DFT results

At the r2SCAN meta-GGA level, MgNi2Sb [Fm-3m] shows an EPC constant λ of 0.57, a relative contribution of the three lowest phonon branches to λ of 69 %, a SC transition temperature (Tc) of 1.3 K, a superconducting Tc from anisotropic theory of 1.9 K, a critical temperature Tc estimated with McMillan's equation of 1.5 K and a Tc (Allen-Dynes) of 1.5 K.

At the r2SCAN meta-GGA level, CaMg2 [P6_3/mmc] shows an EPC constant λ of 0.21, a relative contribution of the three lowest phonon branches to λ of 12 %, a SC transition temperature (Tc) of 0.00 K, a superconducting Tc from anisotropic theory of 0.00 K, an electronic specific heat coefficient γ including electron-phonon enhancement of 4.6 mJ/(K² mol of formula units) and a total DOS at the Fermi level (both spins) of 0.54 per eV per atom.

According to r2SCAN meta-GGA, LaCu2Ge2 [I4/mmm] has an EPC constant λ of 0.34, a relative contribution of the three lowest phonon branches to λ of 41 %, a SC transition temperature (Tc) of 0.00 K, a superconducting Tc from anisotropic theory of 0.00 K, an electronic specific heat coefficient γ including electron-phonon enhancement of 4.5 mJ/(K² mol of formula units) and a total DOS at the Fermi level (both spins) of 0.28 per eV per atom.

According to DFT (PBEsol), Rh3Si4 [Pnma] has an EPC constant λ of 0.23, a relative contribution of the three lowest phonon branches to λ of 14 %, a SC transition temperature (Tc) of 0.00 K, a superconducting Tc from anisotropic theory of 0.00 K, an electronic specific heat coefficient γ including electron-phonon enhancement of 2.5 mJ/(K² mol of formula units) and a total DOS at the Fermi level (both spins) of 0.12 per eV per atom.

According to r2SCAN meta-GGA, Fe3AlSi2 [P4/mmm] has an EPC constant λ of 0.20, a relative contribution of the three lowest phonon branches to λ of 26 %, a SC transition temperature (Tc) of 0.00 K, a superconducting Tc from anisotropic theory of 0.00 K, an electronic specific heat coefficient γ including electron-phonon enhancement of 9.7 mJ/(K² mol of formula units) and a total DOS at the Fermi level (both spins) of 0.57 per eV per atom.

According to r2SCAN meta-GGA, ZrTiSbP [P6_3mc] has an EPC constant λ of 0.15, a relative contribution of the three lowest phonon branches to λ of 14 %, a SC transition temperature (Tc) of 0.00 K, a superconducting Tc from anisotropic theory of 0.00 K, an electronic specific heat coefficient γ including electron-phonon enhancement of 3.2 mJ/(K² mol of formula units) and a total DOS at the Fermi level (both spins) of 0.29 per eV per atom.

According to r2SCAN meta-GGA, LaPd [Cmcm] has an EPC constant λ of 0.46, a relative contribution of the three lowest phonon branches to λ of 49 %, a SC transition temperature (Tc) of 0.38 K, a superconducting Tc from anisotropic theory of 0.40 K, a critical temperature Tc estimated with McMillan's equation of 0.44 K and a Tc (Allen-Dynes) of 0.45 K.

At the r2SCAN meta-GGA level, CaNiIn4 [Cmcm] shows an EPC constant λ of 0.31, a relative contribution of the three lowest phonon branches to λ of 17 %, a SC transition temperature (Tc) of 0.00 K, a superconducting Tc from anisotropic theory of 0.00 K, an electronic specific heat coefficient γ including electron-phonon enhancement of 6.1 mJ/(K² mol of formula units) and a total DOS at the Fermi level (both spins) of 0.33 per eV per atom.